Compound, Symmetry, System, Theory, Remark, Result
Ca2B2O5, P212121, -, DFT-r2SCAN, -, hole mass (along b) 5.0 m_e; hole mass (along a) 9.2 m_e; hole mass (along c) 26 m_e
Ba2CaIn2As4 (barium calcium indium arsenide), C2/m, at a temperature of 300 K, r2SCAN+rVV10, -, lattice thermal conductivity (a) 1.3 W/(m K); lattice thermal conductivity (b) 2.1 W/(m K); lattice thermal conductivity (c) 1.2 W/(m K)
Ba2NdRuO6 (barium neodymium ruthenium oxide), Fm-3m, -, DFT-r2SCAN, 4f levels left out; 4f moments left out, gap slope with pressure -9.3 meV/GPa; theoretical gap slope with log volume 1.32 eV; theoretical least direct gap slope with log volume 1.15 eV; log moment slope with log volume 0.15; hydrostatic bulk modulus 142 GPa
Li3CaFeN3 (lithium calcium iron nitride), R-3, -, DFT-r2SCAN, -, net moment 0.4 μB/atom
YMn2Ge2, I4/mmm, "neutral Y-on-Mn antisite, 25-atom cell, from the pure elements", DFT-HSE06, doubtful: it includes the strain energy of another functional's geometry, defect formation energy 0.9 eV
Ni-Ag compound NiAg2, I4/mmm, -, BEEF-vdW, -, lowest optical phonon at the zone centre (negative if imaginary) 97.43 cm⁻¹
Be5Cd3S4Se4, P3m1, at p = 16 GPa, sX-LDA, -, theoretical band gap 0.9 eV
Mg-Rh-In compound Mg3Rh4In, R-3m, -, DFT-r2SCAN, -, shear modulus 70.4 GPa; Young's modulus 181 GPa; Poisson ratio 0.28; density 8.18 g/cm³; hydrostatic bulk modulus 140 GPa; universal anisotropy index 0.24
ZnScCrO4 (zinc scandium chromium oxide), Imma, -, r2SCAN+U, -, vibrational free energy (50 K) 70 meV/atom; vibrational free energy (100 K) 69 meV/atom; vibrational free energy (200 K) 63 meV/atom; vibrational free energy (298 K) 49 meV/atom; vibrational free energy (600 K) -28 meV/atom; vibrational free energy (1000 K) -185 meV/atom
rhodium silicide (110) grown on gallium arsenide (110), -, -, r2SCAN+rVV10, -, shortest distance across 2.34 Å; interface dipole 0.52 eV
FrLaZnSe3 (francium lanthanum zinc selenide), Cmcm, -, r2SCAN+rVV10, -, energy above hull 0.0 meV/atom; density 5.57 g/cm³; formation energy with spin-orbit coupling -1.655 eV/atom
La2Au12Si7 (lanthanum gold silicide), P-3, -, DFT-r2SCAN, -, states at the Fermi level 0.27 per eV per atom
CaCu2Al, R-3m, -, WC, -, density of states within about 0.2 eV of the Fermi level 0.444 states/eV per atom; mean Fermi velocity 7.346 10⁵ m/s
InPd6Te (indium palladium telluride), P4/mmm, -, DFT-r2SCAN, -, density of states within about 0.2 eV of the Fermi level 0.460 states/eV per atom
Cu-Mn-Sn compound Cu2MnSn, Fm-3m, -, DFT-r2SCAN, -, density 8.38 g/cm³
"indium phosphide (100) grown on copper aluminum ditelluride (001), coincidence cell 2", -, -, r2SCAN+rVV10, -, shortest distance across 2.24 Å
ordered ScTe0.25Se0.75, Pmmm, "neutral scandium vacancy defect (Vac_Sc) (site 3 of 3), supercell size: 32 atoms", DFT-r2SCAN, -, mean outward shift of the defect site's first shell of neighbours -0.025 Å; largest shift of a host atom 0.107 Å
Rh4SnSb, Pmn21, -, DFT-r2SCAN, -, energy of formation -0.4 eV/atom
Sr-Mg-Ag-Sn compound SrMgAgSn2, I-4m2, -, DFT-r2SCAN, -, interband ε2 (0.5 eV) 8.7; interband ε2 (0.75 eV) 7.5; interband ε2 (1 eV) 9.5; interband ε2 (1.25 eV) 12; interband ε2 (1.5 eV) 20; interband ε2 (2 eV) 16
AgCuAl2Te4, I-42m, electrons, HSE06+SOC, -, Seebeck coefficient at 300 K (doping 1e+18 per cm³) -290 μV/K; Seebeck coefficient at 300 K (doping 1e+19 per cm³) -151 μV/K; Seebeck coefficient at 300 K (doping 1e+20 per cm³) -67 μV/K
HoFe2B2, I4/mmm, -, DFT-r2SCAN, -, resistivity times mean free path along worst axis 19.7 ×10⁻¹⁶ Ω m²; spin polarisation of current 71 %
CsCd4P3, P4/mmm, -, TASK, -, hole mass (harmonic mean over directions) 0.392 m_e
Ca-Mg-Pd-Ga compound CaMgPdGa2, Imm2, -, DFT-r2SCAN, -, mean Bader charge (Ca) 1.41 e; mean Bader charge (Mg) 1.50 e; mean Bader charge (Pd) -1.52 e; mean Bader charge (Ga) -0.70 e
LaCrF7, P21/c, -, r2SCAN+U, -, mean Bader basin volume (La) 17.8 Å³; mean Bader basin volume (Cr) 6.3 Å³; mean Bader basin volume (F) 15.0 Å³
Mg-Ga-Al compound MgGa6Al2, C2/c, -, DFT-r2SCAN, -, plasma frequency 5.15 eV; rms Fermi velocity 8.18 ×10⁵ m/s; resistivity times mean free path 16.2 ×10⁻¹⁶ Ω m²; lowest plasma frequency 4.21 eV; highest plasma frequency 6.34 eV; resistivity times mean free path along best axis 11.4 ×10⁻¹⁶ Ω m²
rutile MgF2, P42/mnm, substitutional yttrium on the magnesium site (Y_Mg), DFT-HSE06, further charges may be stable, zero phonon line (hole capture at charge 0) 8.76 eV; relaxation energy (hole capture at charge 0) 1.47 eV; mean phonon energy (hole capture at charge 0) 57 meV; lower bound on the Huang Rhys factor (hole capture at charge 0) 25.6; classical barrier to nonradiative capture (hole capture at charge 0) 9.07 eV; emission peak if radiative (hole capture at charge 0) 7.30 eV
Ti-Cu-Zn-Ga compound Ti3Cu2ZnGa6, I4/mmm, -, r2SCAN+rVV10, -, energy of formation -0.3 eV/atom
Mg2Al3Sn, R-3m, -, DFT-r2SCAN, -, quadrupole coupling size (Al) 8.06 MHz; highest NQR line (Al) 2.38 MHz
1T-PtS2, -, applied [1-100]–[0001] shear of +1.12%, HSE06+D3, -, mean distance to the nearest neighbour 2.370 Å; shortest distance from S to its first shell of neighbours 2.370 Å; longest distance from S to its first shell of neighbours 2.371 Å
Sr2ScTiO6 (strontium scandium titanium oxide), C2/m, -, DFT-HSE06, -, theoretical band gap 0.0 eV
In2SiTe, I-42d, -, r2SCAN+rVV10, -, theoretical least direct gap with spin-orbit coupling 0.71 eV
NiRuSe4 (nickel ruthenium selenide), P21/c, -, DFT-r2SCAN, -, shear modulus 74.9 GPa; Young's modulus 182 GPa; Poisson ratio 0.21; density 7.30 g/cm³; hydrostatic bulk modulus 106 GPa; universal anisotropy index 0.28